Q: What does r2SCAN meta-GGA give for Y₁₆Mg₃Ni₄Al (R3m, #160)?
A: The field gradient Vzz (Mg) is 0.19 ×10²¹ V/m², the field gradient's asymmetry (Mg) is 0.56, the quadrupole coupling size (Mg) is 0.916 MHz, the highest NQR line (Mg) is 0.260 MHz, the field gradient Vzz (Al) is 0.08 ×10²¹ V/m² and the field gradient's asymmetry (Al) is 0.00.

Task: estimate the r2SCAN meta-GGA result for LaIrInGa₄ (P4/mmm, #123).
Answer: field gradient Vzz (La) -3.39 ×10²¹ V/m², field gradient's asymmetry (La) 0.00, quadrupole coupling size (La) 16.9 MHz, highest NQR line (La) 3.62 MHz, field gradient Vzz (In) 5.92 ×10²¹ V/m² and field gradient's asymmetry (In) 0.00

Task: estimate the r2SCAN meta-GGA result for SrMgPd₂Zn₂ (P3̄m1, #164).
Answer: field gradient Vzz (Sr) -4.03 ×10²¹ V/m², field gradient's asymmetry (Sr) 0.00, quadrupole coupling size (Sr) 29.7 MHz, highest NQR line (Sr) 4.95 MHz, field gradient Vzz (Mg) 0.87 ×10²¹ V/m² and field gradient's asymmetry (Mg) 0.00

Q: What does r2SCAN meta-GGA give for Ba3Ca2Au4Zn2 (P-3m1)?
A: The field gradient Vzz (Ca) is 1.20 ×10²¹ V/m², the field gradient's asymmetry (Ca) is 0.00, the quadrupole coupling size (Ca) is 1.18 MHz, the highest NQR line (Ca) is 0.254 MHz, the field gradient Vzz (Zn) is 7.98 ×10²¹ V/m² and the field gradient's asymmetry (Zn) is 0.00.

Q: What does r2SCAN meta-GGA give for La₂RhPt (Amm2, #38)?
A: The field gradient Vzz (Rh) is 2.89 ×10²¹ V/m² and the field gradient's asymmetry (Rh) is 0.56.

Task: estimate the r2SCAN meta-GGA result for KAgRe₂O₈ (C2/m, #12).
Answer: field gradient Vzz (Re) -9.22 ×10²¹ V/m², field gradient's asymmetry (Re) 0.16, quadrupole coupling size (Re) 433 MHz and highest NQR line (Re) 129 MHz

Task: estimate the r2SCAN meta-GGA result for Sc₂RuAg (P4/mmm, #123).
Answer: field gradient Vzz (Sc) 0.38 ×10²¹ V/m², field gradient's asymmetry (Sc) 0.00, quadrupole coupling size (Sc) 2.01 MHz, highest NQR line (Sc) 0.431 MHz, field gradient Vzz (Ru) 7.02 ×10²¹ V/m² and field gradient's asymmetry (Ru) 0.00

Q: What does r2SCAN meta-GGA give for tetragonal KN3 (I4/mcm)?
A: The field gradient Vzz (K) is 0.40 ×10²¹ V/m², the field gradient's asymmetry (K) is 0.00, the quadrupole coupling size (K) is 0.585 MHz and the highest NQR line (K) is 0.292 MHz.

Task: estimate the r2SCAN meta-GGA result for ZnGeAsP (R3m, #160).
Answer: field gradient Vzz (Zn) 8.81 ×10²¹ V/m², field gradient's asymmetry (Zn) 0.00, quadrupole coupling size (Zn) 26.0 MHz, highest NQR line (Zn) 7.80 MHz, field gradient Vzz (Ge) -8.31 ×10²¹ V/m² and field gradient's asymmetry (Ge) 0.00

Task: estimate the r²SCAN+U result for Cs₂MnNpO₆ (I4/mmm, #139).
Answer: field gradient Vzz (Cs) -3.99 ×10²¹ V/m², field gradient's asymmetry (Cs) 0.00, quadrupole coupling size (Cs) 0.331 MHz, highest NQR line (Cs) 0.071 MHz, field gradient Vzz (Mn) 10.8 ×10²¹ V/m² and field gradient's asymmetry (Mn) 0.00

Q: What does r²SCAN+rVV10 give for NaCuPuTeSe₂ (P2₁/m, #11)?
A: The field gradient Vzz (Na) is 0.62 ×10²¹ V/m², the field gradient's asymmetry (Na) is 0.10, the quadrupole coupling size (Na) is 1.55 MHz, the highest NQR line (Na) is 0.776 MHz, the field gradient Vzz (Cu) is -2.26 ×10²¹ V/m² and the field gradient's asymmetry (Cu) is 0.41.

Q: What does r²SCAN+U+rVV10 give for Rb₄Mn₃SnCl₁₂ (Im3̄m, #229)?
A: The field gradient Vzz (Rb) is 1.12 ×10²¹ V/m², the field gradient's asymmetry (Rb) is 0.00, the quadrupole coupling size (Rb) is 3.60 MHz, the highest NQR line (Rb) is 1.80 MHz, the field gradient Vzz (Mn) is -2.75 ×10²¹ V/m² and the field gradient's asymmetry (Mn) is 0.00.

Task: estimate the r2SCAN meta-GGA result for Y3MgNi (P21/m).
Answer: field gradient Vzz (Mg) 0.25 ×10²¹ V/m², field gradient's asymmetry (Mg) 0.73, quadrupole coupling size (Mg) 1.21 MHz, highest NQR line (Mg) 0.335 MHz, field gradient Vzz (Ni) -8.75 ×10²¹ V/m² and field gradient's asymmetry (Ni) 0.59

Task: estimate the r2SCAN meta-GGA result for Na2SrPaF8 (I-4m2).
Answer: field gradient Vzz (Sr) -1.38 ×10²¹ V/m², field gradient's asymmetry (Sr) 0.00, quadrupole coupling size (Sr) 10.2 MHz, highest NQR line (Sr) 1.70 MHz, field gradient Vzz (F) 2.66 ×10²¹ V/m² and field gradient's asymmetry (F) 0.28

Task: estimate the r2SCAN meta-GGA result for Hf2Ta3Si4 (P21/c).
Answer: field gradient Vzz (Hf) 6.89 ×10²¹ V/m², field gradient's asymmetry (Hf) 0.50, quadrupole coupling size (Hf) 561 MHz and highest NQR line (Hf) 117 MHz

Q: What does r²SCAN+rVV10 give for AuCu3-type LaBi₃?
A: The field gradient Vzz (La) is 0.00 ×10²¹ V/m², the field gradient Vzz (Bi) is 67.0 ×10²¹ V/m², the field gradient's asymmetry (Bi) is 0.00, the quadrupole coupling size (Bi) is 684 MHz and the highest NQR line (Bi) is 114 MHz.

Task: estimate the r2SCAN meta-GGA result for ZrTiZnAl (P4mm, #99).
Answer: field gradient Vzz (Al) -2.32 ×10²¹ V/m², field gradient's asymmetry (Al) 0.00, quadrupole coupling size (Al) 8.24 MHz and highest NQR line (Al) 2.47 MHz

Q: What does r²SCAN+rVV10 give for Gd₄CoI₅ (P1̄, #2)?
A: The field gradient Vzz (Co) is -13.0 ×10²¹ V/m², the field gradient's asymmetry (Co) is 0.52, the quadrupole coupling size (Co) is 132 MHz and the highest NQR line (Co) is 27.4 MHz.

Q: What does r2SCAN meta-GGA give for YNbB₄ (Immm, #71)?
A: The field gradient Vzz (B) is 0.42 ×10²¹ V/m², the field gradient's asymmetry (B) is 0.99, the quadrupole coupling size (B) is 0.417 MHz and the highest NQR line (B) is 0.240 MHz.

Task: estimate the r²SCAN+rVV10 result for Rb₂NaInCl₆ (P2₁/c, #14).
Answer: field gradient Vzz (Rb) 1.80 ×10²¹ V/m², field gradient's asymmetry (Rb) 0.52, quadrupole coupling size (Rb) 5.81 MHz, highest NQR line (Rb) 3.04 MHz, field gradient Vzz (Na) 0.073 ×10²¹ V/m² and field gradient's asymmetry (Na) 0.44

Q: What does r2SCAN meta-GGA give for Be₂Cm₂GeO₇ (P4̄2₁m, #113)?
A: The field gradient Vzz (Be) is -0.45 ×10²¹ V/m², the field gradient's asymmetry (Be) is 0.64, the quadrupole coupling size (Be) is 0.578 MHz, the highest NQR line (Be) is 0.308 MHz, the field gradient Vzz (Ge) is 1.45 ×10²¹ V/m² and the field gradient's asymmetry (Ge) is 0.00.

Task: estimate the r2SCAN meta-GGA result for MgRh2Ge2 (P21/m).
Answer: field gradient Vzz (Mg) 2.41 ×10²¹ V/m², field gradient's asymmetry (Mg) 0.46, quadrupole coupling size (Mg) 11.6 MHz and highest NQR line (Mg) 3.34 MHz

Q: What does r²SCAN+rVV10 give for Li2Pd(OH)6·2H2O (P21/c)?
A: The field gradient Vzz (Li) is 0.123 ×10²¹ V/m², the field gradient's asymmetry (Li) is 0.13, the quadrupole coupling size (Li) is 0.119 MHz and the highest NQR line (Li) is 0.060 MHz.

Q: What does r2SCAN meta-GGA give for Cu₂CdGeTe₂S₂ (Fmm2, #42)?
A: The field gradient Vzz (Cu) is 1.85 ×10²¹ V/m², the field gradient's asymmetry (Cu) is 0.42, the quadrupole coupling size (Cu) is 9.84 MHz, the highest NQR line (Cu) is 5.06 MHz, the field gradient Vzz (Cd) is 4.18 ×10²¹ V/m² and the field gradient's asymmetry (Cd) is 0.22.